DFT results

With DFT (r2SCAN), we obtain for Al4GaCo2Zr (space group I4/mmm, #139) a density of states at the Fermi energy of 0.36 per eV per atom.
With DFT-PBEsol, we obtain for the CuZrSi2 (100) surface (space group P4/nmm, #129) (5.5 Å film) an E_vac − EF of 4.29 eV.
Calculations on Zn incorporated on the Al sublattice (Zn_Al) (site 4 of 5) in Al7AgLa2 (space group P4mm, #99) (1 in 28) with DFT (r2SCAN) yield an electronic density of states near the Fermi level (within about 0.4 eV) of 0.304 states/eV per atom.
With r2SCAN+U+rVV10, we obtain for CoO2 (cobalt(IV) oxide) (space group C2/m, #12) a √⟨u²⟩ per Cartesian component for Co at 298 K of 0.069 Å and a √⟨u²⟩ per Cartesian component for O at 298 K of 0.079 Å.
With HSE06 + SOC, we obtain for mobile electrons in In2SiS3 (space group P-1, #2) a thermopower at 600 K for a doping level of 1e+18 cm⁻³ of -615 μV K⁻¹, a thermopower at 600 K for a doping level of 1e+19 cm⁻³ of -418 μV K⁻¹, a thermopower at 600 K for a doping level of 1e+20 cm⁻³ of -232 μV K⁻¹ and a thermopower at 600 K for a doping level of 1e+21 cm⁻³ of -84 μV K⁻¹.
Calculations on B2PSb (space group R3m) (at 12 GPa) with hybrid DFT (HSE06) yield a calculated lowest direct bandgap of 2.617 eV.
Calculations on SnIn2MgAs4 (space group Aem2, #39) with hybrid DFT (HSE06) yield an average volume per atom of 28.0 A^3/atom.
Calculations on LiFeSe2O8 (space group C2/m, #12) with r2SCAN+U shifted to the HSE06 gap yield a refractive index (589 nm, 32° from c) of 1.90, a refractive index nb at 589 nm of 1.91 and a real part of the refractive index at 589 nm with the electric field 34° off the a axis of 1.91.
With r2SCAN with HSE06 band edges, we obtain for O incorporated on the Cl sublattice (O_Cl) in CdSbS2Cl (space group Pnma, #62) (in the growth that favours it most) (remark: further charges may be stable) an energy of formation for net charge +3 with the electron chemical potential at the VBM of 0.38 eV, an energy of formation for net charge +2 with the electron chemical potential at the VBM of 1.16 eV and an energy of formation for net charge -1 with the electron chemical potential at the VBM of 2.48 eV.
With r2SCAN+rVV10 with HSE06 band edges, we obtain for H at an interstitial site (H_i) in Ga5As3Se3 (space group Pmm2, #25) an ε(+/-) − Ev of 1.33 eV and an Ec − ε(+/-) of 0.14 eV.
With DFT (r2SCAN), we obtain for Fe4CeSb12 skutterudite a bulk modulus under hydrostatic loading of 82.8 GPa.
Calculations on Ga3CoZr2 (space group P63/mmc, #194) with DFT (r2SCAN) yield a principal EFG component Vzz at the Zr site of 2.09 ×10²¹ V/m², an asymmetry parameter η of the Zr EFG tensor of 0.00, a Zr quadrupolar coupling magnitude of 8.90 MHz, a highest ν_NQR(Zr) of 2.67 MHz, a principal EFG component Vzz at the Co site of 3.82 ×10²¹ V/m² and an asymmetry parameter η of the Co EFG tensor of 0.00.
With DFT (r2SCAN), we obtain for Zn6Rh (space group Cmmm, #65) a stiffness matrix element C11 of 157 GPa, a stiffness matrix element C12 of 95.5 GPa, a stiffness matrix element C13 of 76.4 GPa, a stiffness matrix element C22 of 192 GPa, a stiffness matrix element C23 of 80.9 GPa and a stiffness matrix element C33 of 155 GPa.
Calculations on CoTa4Si (space group Cmmm, #65) with phonons alone in r2SCAN, at 300 K yield an electron mean free path λ at room temperature (r2SCAN) of 1.9 nm.
With SG4, we obtain for PbBe2SiP4 (space group I-4, #82) a ΔEf of -0.14 eV/atom.
Calculations on Al5Ni2Ce (space group Immm, #71) with DFT (r2SCAN) yield a principal EFG component Vzz at the Ni site of 1.93 ×10²¹ V/m², an asymmetry parameter η of the Ni EFG tensor of 0.48, a Ni quadrupolar coupling magnitude of 7.57 MHz and a highest ν_NQR(Ni) of 3.93 MHz.